Computed values

| Formula | Symmetry | Method | Calculated Eg [eV] |
|---|---|---|---|
| NaNi2CoF8 | Cmmm | r²SCAN+U | 1.54 |
| CaCuCl4 | I4/mcm | AM05 | 0.00 |
| FeP4O11 | P21/c | DFT-HSE06 | 3.95 |
| RbKEu2Bi2 | P4mm | DFT-HSE06 | 1.19 |
| KOsF6 | R-3 | r²SCANh | 3.44 |
| Cs5Ta2Nb3O10F10 | I4/m | an optimally tuned hybrid with spin-orbit coupling | 5.04 |
| Ac2SF4 | R-3m | DFT-HSE06 | 5.29 |
| SnTe2 | P-3m1 | DFT-HSE06 | 0.00 |